tetragonal Ba4PBiO [I4mm]
functional: PET-OMAD-S (machine-learned potential)
unit cell volume: 478.2 Å³
number of formula units Z: 2

perovskite CsCdF3
functional: r2SCAN meta-GGA
unit cell volume (Z = 1): 89.70 Å³

MoO2(OH) [P1]
functional: r2SCAN+rVV10
unit cell volume (10 atoms): 104.4 Å³

trigonal Mg3Cd3S3Te2Se [P31m]
functional: DFT-LDA
unit cell volume: 322.1 Å³
number of atoms in the cell: 12
volume per atom: 26.84 Å³

monoclinic FrAm2F8 [C2/m]
functional: r2SCAN meta-GGA
unit cell volume: 365.9 Å³
number of atoms in the cell: 22
volume per atom: 16.63 Å³

TaSi5C6 [P-4m2]
functional: DFT (PBEsol)
unit cell volume (Z = 1): 131.7 Å³

monoclinic Zn3TeSe2 [Cc]
functional: r2SCAN+rVV10
unit cell volume (Z = 4): 581.5 Å³
volume per atom: 24.23 Å³

rhombohedral NaP3 [R-3m]
functional: DFT (PBEsol)
unit cell volume (hexagonal axes, 12 atoms): 365.2 Å³
volume per atom: 30.44 Å³

hexagonal Pd3Cd [P6_3/mmc]
functional: r2SCAN meta-GGA
unit cell volume (Z = 2): 127.3 Å³

monoclinic CoCu2Ni [C2/m]
functional: EAM (force field)
unit cell volume (8 atoms): 91.04 Å³

rhombohedral Pu6HfO12 [R-3]
functional: r2SCAN meta-GGA
unit cell volume (hexagonal axes, Z = 3): 836.2 Å³

rhombohedral Cd2HgZnS4 [R3m]
functional: r2SCAN meta-GGA
unit cell volume (hexagonal axes): 576.6 Å³
number of formula units Z: 3

orthorhombic MnPO4 [Cmcm]
functional: DFT (PBE)
unit cell volume: 269.3 Å³
number of formula units Z: 4
volume per atom: 11.22 Å³

monoclinic BeSiBiSb [Cc]
functional: HSE06 hybrid DFT
unit cell volume (16 atoms): 409.0 Å³

monoclinic GeNbO4 [Cc]
functional: r2SCAN meta-GGA
unit cell volume: 567.4 Å³
number of atoms in the cell: 48

orthorhombic In4P3As [Pmm2]
functional: DFT (PBEsol)
unit cell volume (8 atoms): 208.4 Å³
volume per atom: 26.05 Å³

trigonal RuAl2 [P-3m1]
functional: SevenNet-0 (machine-learned potential)
unit cell volume (Z = 1): 43.37 Å³

tetragonal MnCo2Ga3 [P4/mmm]
functional: DFT-LDA
unit cell volume: 69.55 Å³
number of atoms in the cell: 6

MgSc7 [P-6m2]
functional: PET-MAD-S 1.6 (machine-learned potential)
unit cell volume (8 atoms): 198.5 Å³
volume per atom: 24.81 Å³

rhombohedral SrSn2 [R-3m]
functional: r2SCAN+rVV10
unit cell volume (hexagonal axes): 893.4 Å³
number of formula units Z: 9
volume per atom: 33.09 Å³

YAsOSe2 [P21/m]
functional: r2SCAN meta-GGA
unit cell volume (10 atoms): 214.8 Å³

orthorhombic Hf2NbGeO8 [Cmmm]
functional: DFT (PBEsol)
unit cell volume: 278.3 Å³
number of atoms in the cell: 24
volume per atom: 11.60 Å³

hexagonal ScBr2I [P6_3/mmc]
functional: PET-OMat-S (machine-learned potential)
unit cell volume: 269.4 Å³
number of atoms in the cell: 8

cubic FeNi2O4 [Fd-3m]
functional: PET-OMat-S (machine-learned potential)
unit cell volume (Z = 8): 585.2 Å³
volume per atom: 10.45 Å³

orthorhombic Na3LiZn2S4 [Imm2]
functional: MACE-MPA-0 (machine-learned potential)
unit cell volume: 423.0 Å³
number of atoms in the cell: 20

orthorhombic CrFeCoNi [Pmm2]
functional: MACE-MPA-0 (machine-learned potential)
unit cell volume (4 atoms): 44.61 Å³

rhombohedral GeSi3 [R3m]
functional: MACE-MPA-0 (machine-learned potential)
unit cell volume (hexagonal axes): 252.9 Å³
number of atoms in the cell: 12

trigonal SrGeB2Se6 [P3_2]
functional: DFT (PBEsol)
unit cell volume: 650.7 Å³
number of atoms in the cell: 30

monoclinic Ag2CO3 [P2_1/m]
functional: DFT (PBEsol)
unit cell volume (12 atoms): 148.2 Å³

orthorhombic Ag3PS4 [Pmn2_1]
functional: r2SCAN meta-GGA
unit cell volume (16 atoms): 343.5 Å³
volume per atom: 21.47 Å³

Sr2MgWO6 [I4/m]
functional: r2SCAN meta-GGA
unit cell volume: 247.4 Å³
number of atoms in the cell: 20
volume per atom: 12.37 Å³

Li2MgPb [Fm-3m]
functional: DFT-LDA
unit cell volume: 297.2 Å³
number of atoms in the cell: 16